Computed values

compound & space group & lab value & method & ΔHf [eV atom⁻¹] \\
\hline
trigonal Ba1 O8 P2 Zr1 & P-3 & - & r²SCAN & -3.08 \\
orthorhombic Hf2 N4 Ti1 & Cmc21 & - & r2SCAN+rVV10 & -1.86 \\
orthorhombic Au1 Bi4 Ni1 Sn2 & Pmn21 & - & r2SCAN+rVV10 & 0.05 \\
Pd5InAs & P4/mmm & - & r²SCAN & -0.53 \\
monoclinic Ce1 Cr1 Na2 Se4 & P2/m & - & r²SCAN & -1.45 \\
SbSe2 & P-3m1 & - & r2SCAN+rVV10 & -0.18 \\
monoclinic Be1 Br4 Ga1 Rb1 & P21/m & - & r2SCAN+rVV10 & -1.24 \\
Re3Ru2OsB9 & P63mc & - & r²SCAN & -0.39 \\
triclinic Ba2CmMoO6 & P-1 & - & r2SCAN+U & -2.97 \\
tetragonal Au2 F1 & P4/nmm & - & r²SCAN & -0.45 \\
aurostibite (gold diantimonide) & - & formation enthalpy = -19.46 kJ/mol (298 K) & r²SCAN & -0.06 \\
monoclinic thorium dicarbide & - & formation enthalpy = -117.2 kJ/mol (monoclinic, 298 K) & BLYP & -0.35 \\